* CuSnOS [P4/nmm]: TM (remark: doubtful: it includes the strain energy of another functional's geometry) formation energy per atom -0.6 eV/atom
* rhombohedral PrScB$_2$O$_6$ [#148]: DFT (r2SCAN) formation energy per atom -3.3 eV/atom
* monoclinic MoW$_2$ZrSi$_4$ [#12]: RPA@r2SCAN formation energy per atom 0.0 eV/atom
* trigonal RhAgS$_2$ [#164]: vdW-DF-cx formation energy per atom -0.4 eV/atom
* rhombohedral AuK$_5$Sb$_2$ [#166]: MACE-MPA-0+D3(BJ) (machine-learned potential) formation energy per atom -0.5 eV/atom
* cubic InCo$_4$CuSe$_8$ [#216]: DFT (r2SCAN) formation energy per atom -0.4 eV/atom
* triclinic Cu$_3$Ag$_2$O$_6$ [#2]: DFT (r2SCAN) formation energy per atom -0.5 eV/atom
* trigonal SnInSb [#156]: r2SCAN+rVV10 formation energy per atom -0.1 eV/atom